First-principles data

When Sn2ZnCdO6 in #146 is calculated with RPBE+D3, the unit cell volume (hexagonal axes, 30 atoms) is 381.8 Å³ and the volume per atom is 12.73 Å³.
When Al4SbN3 in P21 is calculated with DFT-PBEsol, the unit cell volume is 229.0 Å³ and the number of atoms in the cell is 16.
We ran PET-OMat-S (machine-learned potential) on R8 Sn in R-3 and found that its unit cell volume (hexagonal axes) is 773.3 Å³ and its number of atoms in the cell is 24.
When Ni2Bi2O5 in #18 is calculated with r2SCAN+U+rVV10, the unit cell volume (18 atoms) is 229.7 Å³ and the volume per atom is 12.76 Å³.
When AlMo2Ge3 in #1 is calculated with DFT (r2SCAN), the unit cell volume is 269.1 Å³, the number of formula units Z is 3 and the volume per atom is 14.95 Å³.
We ran DFT-PBEsol on hexagonal CdS and found that its unit cell volume (Z = 2) is 99.28 Å³.
We ran DFT (r2SCAN) on Nb7VC8 in Fm-3m and found that its unit cell volume is 706.6 Å³ and its number of formula units Z is 4.
When Cu5PdNi2 in I4/mmm is calculated with EAM (force field), the unit cell volume (16 atoms) is 192.3 Å³.
We ran SevenNet-l3i5 (machine-learned potential) on Sr2NbRuO6 in I4/m and found that its unit cell volume (20 atoms) is 261.4 Å³.
When V2SrO4Se2 in #1 is calculated with DFT (r2SCAN), the unit cell volume (Z = 2) is 308.2 Å³.
When Ga3ZnMg3 in #12 is calculated with DFT (r2SCAN), the unit cell volume is 529.5 Å³ and the number of formula units Z is 4.
When Al4Cu2Ni3Pt in #156 is calculated with r2SCAN+rVV10, the unit cell volume is 135.9 Å³ and the number of formula units Z is 1.
When C2H4ONF in P-1 is calculated with r2SCAN+rVV10, the unit cell volume (18 atoms) is 153.7 Å³.
We ran r2SCAN+D3(BJ) on InAlSb2 in P3m1 and found that its unit cell volume is 126.4 Å³ and its number of formula units Z is 1.
When Heusler MnCo2Sb in Fm-3m is calculated with DFT-PBEsol, the unit cell volume (Z = 4) is 208.6 Å³.
When SnSiGe2 in Cm is calculated with DFT (r2SCAN), the unit cell volume (24 atoms) is 591.7 Å³.
When Al2SrS2Se2 in #66 is calculated with SG4, the unit cell volume is 682.5 Å³ and the number of formula units Z is 4.
We ran DFT (r2SCAN) on Mg3P2 in P-3m1 and found that its unit cell volume is 96.70 Å³ and its number of atoms in the cell is 5.
When C28H30N4O4 in #2 is calculated with r2SCAN+rVV10, the unit cell volume (Z = 1) is 580.8 Å³ and the volume per atom is 8.800 Å³.
We ran SevenNet-l3i5 (machine-learned potential) on Ba2ZrSnO6 in Fm-3m and found that its unit cell volume is 600.1 Å³ and its number of atoms in the cell is 40.
When SnZnO2 in #6 is calculated with PBE+D3(BJ), the unit cell volume (12 atoms) is 180.3 Å³.
We ran DFT (r2SCAN) on CrK2O4 in #62 and found that its unit cell volume is 462.6 Å³ and its number of formula units Z is 4.
We ran GFN1-xTB (tight binding) on GeSi3 in #12 and found that its unit cell volume is 360.1 Å³ and its number of formula units Z is 4.
When SiCCl2F6 in #111 is calculated with r2SCAN+rVV10, the unit cell volume is 354.8 Å³ and the number of atoms in the cell is 20.
When SrTiPt2 in Cmmm is calculated with OFR2, the unit cell volume is 155.2 Å³, the number of formula units Z is 2 and the volume per atom is 19.39 Å³.
When W5Mn3 in I4/mmm is calculated with DFT (r2SCAN) (remark: doubtful), the unit cell volume (16 atoms) is 232.7 Å³.
We ran DFT (LDA) on AgLuSSe in #166 and found that its unit cell volume (hexagonal axes) is 503.4 Å³ and its number of formula units Z is 6.
When ZrBeB in Pmma is calculated with DFT (r2SCAN), the unit cell volume (Z = 2) is 70.62 Å³.
When InSeBr in P3m1 is calculated with PET-OMat-S+D3(BJ) (machine-learned potential), the unit cell volume is 84.14 Å³ and the number of atoms in the cell is 3.
We ran PET-OMAD-S (machine-learned potential) on CdMg2S2Se in Cmc21 and found that its unit cell volume is 583.9 Å³, its number of atoms in the cell is 24 and its volume per atom is 24.33 Å³.
We ran DFT (r2SCAN) on Mo3Sc2O12 in #60 and found that its unit cell volume is 1235 Å³, its number of formula units Z is 4 and its volume per atom is 18.16 Å³.
When Cu2Zr2La2O in #139 is calculated with BEEF-vdW, the unit cell volume (Z = 2) is 296.9 Å³.